DFT results

* Pm-3m TiRu (100)/Fm-3m calcium oxide (100) interface: r2SCAN+rVV10 shortest distance across 2.37 Å, interface dipole 2.19 eV